First-principles data

* Hf6FeZn5 [Immm]: r2SCAN meta-GGA Hf 5d projected DOS at the Fermi level (states/eV per Hf atom) 0.77, Fe 3d projected DOS at the Fermi level (states/eV per Fe atom) 0.69, Zn 3d projected DOS at the Fermi level (states/eV per Zn atom) 0.012
* triclinic AsNbO4 [P-1]: r2SCAN meta-GGA elastic modulus c45 -1.1 GPa, elastic modulus c46 2.1 GPa, elastic modulus c56 1.6 GPa
* monoclinic BaO3Sn2 [C2/c]: HSE06 hybrid DFT high-frequency dielectric constant ε_∞ 5.11, real part of the refractive index 2.26, birefringence magnitude 0.127, normal-incidence reflectance below the band gap 0.149, α_el 17.3 Å³ per formula unit
* hexagonal AuC2Nb4Si [P-6m2], V_Si^{0} center, 32-atom cell, from the pure elements: r2SCAN-L (remark: doubtful: it includes the strain energy of another functional's geometry) ΔE_f 1.55 eV
* tetragonal Ba4Cu2O9Sm2 [P-4n2]: r2SCAN+U electron occupation of the 5p subshell per barium atom 5.9, VBM-referenced center of mass of the occupied Ba 5p partial DOS -11.13 eV, electron occupation of the 5d subshell per samarium atom 1.3, VBM-referenced center of mass of the occupied Sm 5d partial DOS -2.57 eV, electron occupation of the 3d subshell per copper atom 9.3, VBM-referenced center of mass of the occupied Cu 3d partial DOS -3.65 eV
* LaYO3 [R-3]: PET-MAD-S 1.6 (machine-learned potential) atomic volume 16.0 A^3/atom
* orthorhombic BIn3P4 [Pmm2]: r2SCAN meta-GGA density 4.597 g/cm^3, average nearest-neighbour interatomic distance 2.276 angstrom, a 3.888 angstrom, lattice parameter b 7.880 angstrom, c-axis lattice parameter 5.649 angstrom, mean In-site bond distance (CN = 4) 2.536 angstrom
* triclinic Ba2BiHfO6 [P-1]: DFT (PBEsol) formation energy from the elements -2.68 eV atom⁻¹
* orthorhombic Ca2Ge3Zn5 [Ibam]: r2SCAN+rVV10 bulk modulus B 72 GPa
* monoclinic F7OV2 [Pc]: r2SCAN+U+rVV10 electric field gradient (EFG) V_zz at oxygen nuclei 1.59 ×10²¹ V/m², (V_xx − V_yy)/V_zz at the O site 0.51, O NQCC (absolute value) 0.986 MHz, highest O NQR frequency 0.283 MHz
* orthorhombic NiSc [Cmcm]: SevenNet-l3i5 (machine-learned potential) lowest q = 0 optical phonon frequency ν_opt (minus sign if imaginary) 105.7 cm-1
* hexagonal IrLaSi [P63/mmc]: r2SCAN meta-GGA electron occupation of the 5d subshell per lanthanum atom 2.1, centre of gravity of the occupied La 5d states with respect to the Fermi energy -2.65 eV, electron occupation of the 4f subshell per lanthanum atom 0.2, centre of gravity of the occupied La 4f states with respect to the Fermi energy -2.01 eV, electron occupation of the 5d subshell per iridium atom 8.1, centre of gravity of the occupied Ir 5d states with respect to the Fermi energy -3.02 eV
* rhombohedral Ag3K3P2 [R-3m]: DD-r2SCANH+SOC theoretical bandgap 2.12 eV
* monoclinic CuPt2S4 (010) surface [P2/m], terminated by Cu2S2 over Pt, from the bulk band edges: HSE06 hybrid DFT E_vac − E_VBM 6.34 eV
* rhombohedral barium hexafluoroplumbate [R-3]: r2SCAN shifted to the HSE06 gap RI (long-wavelength limit) 1.60, high-frequency dielectric constant ε_∞ 2.56, index of refraction at 589 nm 1.62, long-wavelength birefringence 0.050, optical anisotropy Δn (589 nm) 0.052, Abbe value 50
* melt-quenched amorphous Te52Ge17In17Ga14: r2SCAN with HSE06's shift (remark: a learned potential made the glass; this method failed a lab check: Tauc gap, between like materials) theoretical E_g (Tauc) 0.460 eV
* monoclinic Br6In2K3Tl [C2/m]: r2SCAN+rVV10 E_hull 37 meV/atom, cohesion energy 2.97 eV atom⁻¹, density 4.03 g/cm^3, E_form (SOC) -1.340 eV atom⁻¹
* orthorhombic CuMgSr2 [Amm2]: r2SCAN meta-GGA electric field gradient (EFG) V_zz at magnesium nuclei -0.89 ×10²¹ V/m², (V_xx − V_yy)/V_zz at the Mg site 0.99, Mg NQCC (absolute value) 4.27 MHz, highest Mg NQR frequency 1.13 MHz, electric field gradient (EFG) V_zz at copper nuclei 1.14 ×10²¹ V/m², (V_xx − V_yy)/V_zz at the Cu site 0.65
* monoclinic In3NbS6 [C2/m]: r2SCAN+rVV10 formation energy from the elements -0.91 eV atom⁻¹
* orthorhombic IrRh5Y6 [Cmmm]: r2SCAN meta-GGA electron occupation of the 4d subshell per yttrium atom 2.0, centre of gravity of the occupied Y 4d states with respect to the Fermi energy -2.60 eV, electron occupation of the 4d subshell per rhodium atom 8.4, centre of gravity of the occupied Rh 4d states with respect to the Fermi energy -2.44 eV, electron occupation of the 5d subshell per iridium atom 8.1, centre of gravity of the occupied Ir 5d states with respect to the Fermi energy -2.64 eV
* rhombohedral F6MgMn [R-3]: r2SCAN+U atomic volume 11.7 A^3/atom
* tetragonal As2Ba2Ca2O [I4/mmm]: r2SCAN + spin-orbit coupling (remark: The undoped crystal's own electrons and holes change the coefficient by 10 μV/K or more up to 10¹⁸ per cm³ at 900 K, and the second set's often at heavier doping and lower temperature too. Those values hang on the gap, and on giving electrons and holes the same relaxation time. r2SCAN usually makes a gap too narrow. HSE06 gives these bands a gap of 0.97 eV) undoped a-axis Seebeck coefficient at 600 K -85 uV/K, undoped a-axis Seebeck coefficient at 900 K -93 uV/K, S_c (undoped, 600 K) -168 uV/K, S_c (undoped, 900 K) -141 uV/K
* orthorhombic AsHf (001) surface [Cmcm], 4.4 Å film: r2SCAN meta-GGA vacuum work function 4.13 eV
* scheelite-type strontium molybdate, La_Sr center, in the growth that favours it most: r2SCAN with HSE06 band edges (remark: further charges may be stable) defect formation energy of the +1 charge state for E_F at the valence band edge -4.01 eV, defect formation energy of the 0 charge state for E_F at the valence band edge 0.00 eV
* monoclinic Al3GaGeO8 [Cm]: r2SCAN meta-GGA density 4.409 g/cm^3, average nearest-neighbour interatomic distance 1.798 angstrom, a 11.89 angstrom, lattice parameter b 2.938 angstrom, c-axis lattice parameter 9.207 angstrom, lattice parameter β (conventional cell) 124.7 °
* rhombohedral LiN8Na4Np3 [R-3m]: r2SCAN meta-GGA electron occupation of the 6d subshell per neptunium atom 2.0, VBM-referenced center of mass of the occupied Np 6d partial DOS -3.15 eV, electron occupation of the 5f subshell per neptunium atom 3.8, VBM-referenced center of mass of the occupied Np 5f partial DOS -1.50 eV, electron occupation of the 2p subshell per nitrogen atom 3.8, VBM-referenced center of mass of the occupied N 2p partial DOS -2.27 eV
* monoclinic AcNa2S4Y [P2/m], V_Ac^{0} center, 32-atom cell: DFT (PBEsol) theoretical width of the largest electronic gap close to E_F 2.250 eV, theoretical energy gap between occupied and unoccupied states 0.000 eV
* Ca4PdPt [C2/c]: r2SCAN meta-GGA minimum Ca–Pd interatomic distance 2.90 angstrom, minimum Ca–Pt interatomic distance 2.96 angstrom
* orthorhombic C2NiTb [Amm2]: r2SCAN meta-GGA room-temperature resistivity 66.0 μΩ cm
* Sc6PSe3S2 [C2/m]: r2SCAN meta-GGA electron occupation of the 3d subshell per scandium atom 1.9, centre of gravity of the occupied Sc 3d states with respect to the Fermi energy -3.33 eV, electron occupation of the 3p subshell per phosphorus atom 4.0, centre of gravity of the occupied P 3p states with respect to the Fermi energy -3.90 eV, electron occupation of the 4p subshell per selenium atom 4.8, centre of gravity of the occupied Se 4p states with respect to the Fermi energy -4.76 eV
* tetragonal Cd2SnY [P4/mmm]: r2SCAN meta-GGA modulus of rigidity (G) 39 GPa, elastic modulus 97 GPa
* tetragonal ordered Mg0.5Zn0.5O [I41/amd], -2.4% uniaxial strain along [001]: r2SCAN meta-GGA a 4.263 angstrom, c-axis lattice parameter 8.312 angstrom, density 5.351 g/cm^3, average nearest-neighbour interatomic distance 2.063 angstrom, shortest Mg–neighbor distance in the first coordination shell 2.048 angstrom, longest Mg bond length in the first coordination shell 2.132 angstrom